Computed values

CeIrSi2 (Cmcm) by DFT-r2SCAN => worst-axis ρ_0λ 44.5 ×10⁻¹⁶ Ω m²
Y4PtInGe4 (C2/m, no. 12) by DFT-r2SCAN => worst-axis ρ_0λ 41.8 ×10⁻¹⁶ Ω m², charge-current spin polarization P_j 6 %
Ni2TiGe (P63/mmc) by DFT-r2SCAN => worst-axis ρ_0λ 22.3 ×10⁻¹⁶ Ω m²
ordered Ba0.5Sr0.5Hg2 (P6/mmm, no. 191) by DFT-r2SCAN => worst-axis ρ_0λ 22.1 ×10⁻¹⁶ Ω m²
HoGa6 (P4/nbm, no. 125) by DFT-r2SCAN => worst-axis ρ_0λ 44.0 ×10⁻¹⁶ Ω m²
Y3Mg3Rh2Zn (P-62m, no. 189) by DFT-r2SCAN => worst-axis ρ_0λ 29.9 ×10⁻¹⁶ Ω m²
ZrPd8Zn2 (C2/m, no. 12) by DFT-r2SCAN => worst-axis ρ_0λ 21.6 ×10⁻¹⁶ Ω m²
MnFe4 (I4/m) by DFT-r2SCAN => worst-axis ρ_0λ 11.8 ×10⁻¹⁶ Ω m², charge-current spin polarization P_j 56 %
IrIn6Sb2 (P-62m, no. 189) by r2SCAN+rVV10 => worst-axis ρ_0λ 20.5 ×10⁻¹⁶ Ω m²
BiNi2Te3 (R-3m, no. 166) by r2SCAN+rVV10 => worst-axis ρ_0λ 31.8 ×10⁻¹⁶ Ω m²
ZrNi4Ga3 (R-3m) by DFT-r2SCAN => worst-axis ρ_0λ 11.7 ×10⁻¹⁶ Ω m²
Ba2Mg4GeSi3 (P-4m2) by DFT-r2SCAN => worst-axis ρ_0λ 993 ×10⁻¹⁶ Ω m²
BaAl2Si2 (I4/mmm) by DFT-r2SCAN => worst-axis ρ_0λ 83.4 ×10⁻¹⁶ Ω m²
TiFe2Pd9 (P4/mmm, no. 123) by DFT-r2SCAN => worst-axis ρ_0λ 30.4 ×10⁻¹⁶ Ω m², charge-current spin polarization P_j 42 %
AgIn3 (R-3m, no. 166) by DFT-r2SCAN => worst-axis ρ_0λ 15.8 ×10⁻¹⁶ Ω m²
Y2Ag2Al3 (C2/m, no. 12) by DFT-r2SCAN => worst-axis ρ_0λ 30.1 ×10⁻¹⁶ Ω m²